{"formula": "Ba2Au3In", "sg": "Fmmm, no. 69", "xc": "r2SCAN", "plasma frequency [eV]": 3.36, "rms Fermi velocity ⟨v_F²⟩^(1/2) [×10⁵ m/s]": 4.32, "ρ0λ product [×10⁻¹⁶ Ω m²]": 21.4, "min. plasma freq. [eV]": 2.69, "maximum plasma frequency [eV]": 3.87, "ρλ along the most favorable axis [×10⁻¹⁶ Ω m²]": 17.5}
{"formula": "Ca2Ni4AsP3", "sg": "P-4m2, no. 115", "xc": "r2SCAN", "plasma frequency [eV]": 3.91, "rms Fermi velocity ⟨v_F²⟩^(1/2) [×10⁵ m/s]": 3.90, "ρ0λ product [×10⁻¹⁶ Ω m²]": 14.3, "min. plasma freq. [eV]": 3.44, "maximum plasma frequency [eV]": 4.13, "ρλ along the most favorable axis [×10⁻¹⁶ Ω m²]": 12.5}
{"formula": "Mn5Pd4Pt", "sg": "Pmmm", "xc": "r2SCAN", "plasma frequency [eV]": 2.65, "rms Fermi velocity ⟨v_F²⟩^(1/2) [×10⁵ m/s]": 5.99, "ρ0λ product [×10⁻¹⁶ Ω m²]": 45.2, "min. plasma freq. [eV]": 2.53, "maximum plasma frequency [eV]": 2.84, "ρλ along the most favorable axis [×10⁻¹⁶ Ω m²]": 38.6}
{"formula": "Sr3Ta2O2N4", "sg": "I4/mmm", "xc": "r2SCAN", "plasma frequency [eV]": 0.91, "rms Fermi velocity ⟨v_F²⟩^(1/2) [×10⁵ m/s]": 2.01, "ρ0λ product [×10⁻¹⁶ Ω m²]": 133, "min. plasma freq. [eV]": 0.06, "maximum plasma frequency [eV]": 1.11, "ρλ along the most favorable axis [×10⁻¹⁶ Ω m²]": 88.8}